Calculations on tetragonal CuBe2GaS4 (space group I-4) with r2SCAN, of the electrons alone yield a refractive index (RI) of 2.438 and a birefringence magnitude of 0.004.